Calculated properties

SrScAgTe3 in #12
functional: optPBE-vdW
conventional cell volume: 737.3 Å³
number of atoms in the cell: 24

Pd5Pt3Si4 in #121
functional: HISS
conventional cell volume (Z = 2): 362.9 Å³

rock-salt molybdenum monocarbide
functional: DFT (PBEsol)
conventional cell volume: 81.85 Å³
number of atoms in the cell: 8

Rb2CrF4 in #139
functional: r2SCAN+U
conventional cell volume: 249.1 Å³
number of atoms in the cell: 14

Sr3ErRhO6 in #167
functional: r2SCAN meta-GGA
conventional cell volume (hexagonal axes): 929.9 Å³
number of atoms in the cell: 66

Al2AsBi in P3m1
functional: LDA+SOC
conventional cell volume (4 atoms): 105.8 Å³

RuCo3Si4 in R3
functional: CHGNet 0.3.0 (machine-learned potential)
conventional cell volume (hexagonal axes, Z = 3): 274.4 Å³

KRb2Cu3AsP in #160
functional: r2SCAN meta-GGA
conventional cell volume (hexagonal axes, 24 atoms): 623.2 Å³

Ba2SnP2 in #14
functional: r2SCAN+rVV10
conventional cell volume: 629.4 Å³
number of formula units Z: 4
volume per atom: 31.47 Å³

TaWRe2P4 in Fmm2
functional: PET-OMat-S (machine-learned potential)
conventional cell volume (Z = 4): 469.9 Å³

Zr2CuSi in #62
functional: r2SCAN meta-GGA
conventional cell volume: 560.0 Å³
number of formula units Z: 8

K2PdSe2 in Immm
functional: DFT (PBEsol)
conventional cell volume: 264.8 Å³
number of formula units Z: 2

WMoO6 in #26
functional: r2SCAN+rVV10
conventional cell volume: 196.6 Å³
number of formula units Z: 2
volume per atom: 12.29 Å³

K4NaPu3O12 in #12
functional: r2SCAN+U
conventional cell volume: 621.2 Å³
number of formula units Z: 2

TiPt3 in I4/mmm
functional: PET-MAD-S 1.6 (machine-learned potential)
conventional cell volume (8 atoms): 121.5 Å³
volume per atom: 15.19 Å³

ordered MgS0.25Se0.75 in #221
functional: r2SCAN meta-GGA
conventional cell volume: 157.5 Å³
number of atoms in the cell: 8
volume per atom: 19.68 Å³

Föppl-structure lithium peroxide
functional: DFT (PBEsol)
conventional cell volume (8 atoms): 63.97 Å³

defect chalcopyrite CdAl2Te4 in I-4
functional: MS2
conventional cell volume: 452.8 Å³
number of atoms in the cell: 14

Sr6P2NS in #14
functional: r2SCAN+rVV10
conventional cell volume: 565.4 Å³
number of formula units Z: 2
volume per atom: 28.27 Å³

YP in Fm-3m
functional: DFT (PBE)
conventional cell volume (8 atoms): 181.8 Å³
volume per atom: 22.73 Å³

Ta2CrGe3C6 in #156
functional: r2SCAN meta-GGA
conventional cell volume (Z = 1): 152.2 Å³

WMoSSe3 in #11
functional: rev-vdW-DF2
conventional cell volume: 239.5 Å³
number of formula units Z: 2

YScSe3 in #63
functional: r2SCAN+rVV10
conventional cell volume (20 atoms): 467.8 Å³

RbICl6 in R-3m
functional: r2SCAN meta-GGA
remark: doubtful: two programs disagree under PBEsol
conventional cell volume (hexagonal axes, Z = 3): 745.8 Å³